Calculated properties

When cadmium zinc telluride (CdZn3Te4) (space group Cm) is calculated with HSE06 hybrid DFT, the total magnetic moment is 0.00 μB per formula unit. When barium bismuth oxide (Ba5Bi3O) (space group Pnma) is calculated with r2SCAN meta-GGA, the net moment per formula unit is 0.00 μB. We ran r2SCAN meta-GGA on Sc3AsS2 (space group Immm) and found that its total magnetic moment is 0.00 μB per formula unit. When Fe2Co3Pd3 intermetallic (space group P3m1) is calculated with r2SCAN meta-GGA (remark: another spin order may be lower), the magnetic moment per formula unit is 12.69 μB. When Pt5P2 (space group C2/c) is calculated with r2SCAN meta-GGA, the total spin moment is 0.00 μB/formula unit. We ran r2SCAN meta-GGA on LiCu2AlS4 (space group I-4) (remark: the magnetic order is undecided) and found that its magnetic moment is 1.11 μB per formula unit. When barium cobalt oxide (Ba3CoO6) (space group C2/m) is calculated with PBEsol+SOC (remark: another spin order may be lower), the magnetic moment per formula unit is 2.99 μB. When V3ReS4Se4 (space group P-6m2) is calculated with DFT-LDA (remark: another spin order may be lower), the net moment is 1.56 μB/formula unit.